Computed values

We ran r2SCAN + SOC on Ag2CdGeO4 [I-4] (remark: The undoped crystal's own electrons and holes change the coefficient by 10 μV/K or more up to 10²⁰ per cm³ at 300 K, up to 10²⁰ at 600 K and up to 10²¹ at 900 K, and the second set's often at heavier doping and lower temperature too. Those values, of which some even have their sign reversed, hang on the overlap, and on giving electrons and holes the same relaxation time. r2SCAN can close a real gap. HSE06 gives these bands a gap of 0.83 eV) and found that its intrinsic σ/τ along the a axis at 300 K is 4.0 ×10¹⁸ per Ω m s, its intrinsic σ/τ along the a axis at 600 K is 6.3 ×10¹⁸ per Ω m s, its intrinsic σ/τ along the a axis at 900 K is 9.4 ×10¹⁸ per Ω m s, its intrinsic c-axis conductivity per unit relaxation time (σ_c/τ) at T = 300 K is 3.0 ×10¹⁸ per Ω m s, its intrinsic c-axis conductivity per unit relaxation time (σ_c/τ) at T = 600 K is 4.8 ×10¹⁸ per Ω m s and its intrinsic c-axis conductivity per unit relaxation time (σ_c/τ) at T = 900 K is 7.3 ×10¹⁸ per Ω m s.